| Crystal | Symmetry | Method | Result |
|---|---|---|---|
| HfVO4 | P4/nmm | SevenNet-0 (machine-learned potential) | unit cell volume 121.6 Å³; number of formula units Z 2; volume per atom 10.13 Å³ |
| BaSrAl4O8 | P-31m | SG4 | unit cell volume (14 atoms) 189.4 Å³; volume per atom 13.53 Å³ |
| tetragonal Au3CaSi | P4/nmm | DFT (r2SCAN) | unit cell volume (Z = 2) 203.8 Å³ |
| monoclinic ordered Ge0.4Si0.6 | Cm | DFT-PBE | unit cell volume (20 atoms) 435.2 Å³; volume per atom 21.76 Å³ |
| SiSTe | P21/c | rVV10 | unit cell volume 351.4 Å³; number of atoms in the cell 12 |
| famatinite-type Cu3SbSe4 | - | PBE+D3 | unit cell volume 357.6 Å³; number of formula units Z 2 |
| monoclinic CdCu2SiSe2Te2 | C2 | SevenNet-0+D3(BJ) (machine-learned potential) | unit cell volume (16 atoms) 392.1 Å³ |
| cubic radium difluoride | Fm-3m | PET-MAD-S 1.6+D3(BJ) (machine-learned potential) | unit cell volume 267.8 Å³; number of atoms in the cell 12 |
| CoPtCu2 | C2/m | SevenNet-0 (machine-learned potential) | unit cell volume 104.9 Å³; number of formula units Z 2 |
| orthorhombic Al3In2P4As | Imm2 | r2SCAN+D3(BJ) | unit cell volume 451.9 Å³; number of formula units Z 2; volume per atom 22.59 Å³ |
| tetragonal Mn5VTi2B2 | P4/mbm | DFT (r2SCAN) | unit cell volume 229.0 Å³; number of formula units Z 2 |
| LaMg8Zn4 | I4/mmm | DFT (r2SCAN) | unit cell volume (Z = 2) 528.6 Å³; volume per atom 20.33 Å³ |